{"compound": "CdI2-type tin(IV) selenide", "method": "a thermal average over PBEsol's bands (fitted to HSE06's)", "electrons' conductivity mass on HSE06's bands [mₑ]": 0.347}
{"compound": "stannite-type CuZn2GaS4", "method": "a thermal average over PBEsol's bands (fitted to HSE06's)", "electrons' conductivity mass on HSE06's bands [mₑ]": 0.213}